First-principles data

Within r2SCAN+D3(BJ), the Lu_W defect in 2H-tungsten diselenide (1 in 8) is found to have a ΔE_sub of -0.19 eV.
Within DFT (r2SCAN), Sb substituting for S (next to 3 Zr) in ZrSnS2Se2 (space group P3m1) (1 in 8) (remark: doubtful: it includes the strain energy of another functional's geometry) is found to have a ΔE_sub of 3.25 eV.
Within r2SCAN+SOC, the S_Ge defect in rhombohedral GeAs2Te4 (space group R-3m) (1 in 4) (remark: doubtful: it includes the strain energy of another functional's geometry) is found to have a ΔE_sub of 1.19 eV.
The I_Te defect (site 1 of 6) in monoclinic ordered Sn0.375Ge0.625Se0.25Te0.75 (space group Cm) (1 in 18) was studied in DFT (LDA), where its ΔE_sub equals -0.05 eV.
Within DFT (PBEsol), Ir substituting for Co (next to 8 Co, 2 Nb and 2 W) in TiNbWCo9 (space group Amm2) (1 in 18) (remark: doubtful: it relaxed to a cell whose proportions differ from the given one's by over 8%) is found to have a ΔE_sub of -0.27 eV.
Within DFT (PBEsol), the Li_Ga defect (5-fold site) in tetragonal La2Au4ZnGa3 (space group P-4m2) (1 in 12) (remark: doubtful) is found to have a ΔE_sub of 0.58 eV.
Within optB86b-vdW, Nb substituting for Hf in HfTiNiSi2 (space group I-4m2) (1 in 5) (remark: doubtful: it includes the strain energy of another functional's geometry) is found to have a ΔE_sub of 0.75 eV.
Within DFT (PBEsol), the Cu_Rh defect in monoclinic Sr2Rh2Ga3 (space group C2/m) (1 in 8) is found to have a ΔE_sub of 1.02 eV.
The W_Ti defect in tetragonal ordered TiIn0.5Ga0.5 (space group P4/mmm) (1 in 16) was studied in hybrid DFT (HSE06) (remark: doubtful: it includes the strain energy of another functional's geometry), where its ΔE_sub equals 1.46 eV.
Within DFT (r2SCAN), Zn substituting for Ga in In3GaAl4P8 (space group P3m1) (1 in 4) is found to have a ΔE_sub of 0.95 eV.
The Al_Pb defect (site 1 of 2) in rhombohedral Pb2HfSnO6 (space group R3) (1 in 6) was studied in DFT (PBEsol), where its ΔE_sub equals -1.39 eV.
Within hybrid DFT (HSE06), As substituting for Nb in Nb3Au (space group Pm-3n) (1 in 24) is found to have a ΔE_sub of -0.48 eV.